Calculated properties

- As2 O3 (P31c): r2SCAN (remark: doubtful: two programs disagree under PBEsol) unit cell volume 308.8 Å³, number of atoms in the cell 20, volume per atom 15.44 Å³
- Fe1 Mn1 O2 (Pnma): r²SCAN+U cell volume V 196.3 Å³, number of atoms in the cell 16
- Al3BC3 (P63/mmc): r2SCAN cell volume 158.9 Å³, number of atoms in the cell 14
- CuIn2AsSe2 (I-4m2): r2SCAN unit cell volume (Z = 2) 310.7 Å³
- O4 Pb1 Sr2 (Cmce): SevenNet-0 (machine-learned potential) unit cell volume 467.6 Å³, number of atoms in the cell 28, volume per atom 16.70 Å³
- Au1 Rh2 Y2 (P4/mbm): PBEsol unit cell volume 195.5 Å³, number of formula units Z 2
- Cd4 Mg1 S1 Se4 (R3m): LDA unit cell volume (hexagonal axes) 797.1 Å³, number of formula units Z 3
- C1 K2 N2 (C2/m): r²SCAN+rVV10 conventional cell volume 175.2 Å³, number of formula units Z 2
- L21 Co2TiAl: r²SCAN+rVV10 volume of the unit cell 195.7 Å³, number of atoms in the cell 16
- As3 In5 N2 (R3m): r2SCAN conventional cell volume (hexagonal axes) 687.3 Å³, number of atoms in the cell 30
- Al1 Cu2 Li1 (Fm-3m): r2SCAN volume of the unit cell (Z = 4) 199.0 Å³, volume per atom 12.43 Å³
- L12 FePt3: r2SCAN (remark: not the ground state) unit cell volume 58.85 Å³, number of atoms in the cell 4
- SnPb3STeSe2 (Pmm2): r2SCAN unit cell volume (8 atoms) 240.5 Å³
- K1 Mn1 O12 Te1 Tl3 V2 (P1): r2SCAN unit cell volume (20 atoms) 323.2 Å³
- Cs2 O11 Ti5 (C2/m): r2SCAN unit cell volume (72 atoms) 1130 Å³
- Mg6 Y2 Zr1 (P6/mmm): WC volume of the unit cell 217.8 Å³, number of formula units Z 1